Simulation summary

KAg11V4O16 in Pbca by HSE06 => conventional cell volume 1934 Å³, number of atoms in the cell 128, volume per atom 15.11 Å³
TaNbC2 in P3m1 by PET-OMat-S (machine-learned potential) => volume of the unit cell 136.0 Å³, number of atoms in the cell 12
Cu2In2Te3S in C2 by r2SCAN+rVV10 => cell volume 437.6 Å³, number of formula units Z 2
Ba3VSe5 in Pnma by r2SCAN+rVV10 => unit cell volume (Z = 4) 1102 Å³, volume per atom 30.62 Å³
AlB2-type TaB2 in P6/mmm by r2SCAN => volume of the unit cell (3 atoms) 27.33 Å³, volume per atom 9.110 Å³
Tm9Fe10Ge10 in Immm by r2SCAN => unit cell volume (Z = 2) 1008 Å³, volume per atom 17.38 Å³
Nb2Ru3 in I4/mmm by PET-OMat-S (machine-learned potential) => unit cell volume (10 atoms) 159.7 Å³, volume per atom 15.97 Å³
K2PdHg2Cl8 in C2/m by CHGNet 0.3.0+D3(BJ) (machine-learned potential) (remark: doubtful: it relaxed to a cell whose proportions differ from the given one's by over 8%) => cell volume V (Z = 2) 677.8 Å³, volume per atom 26.07 Å³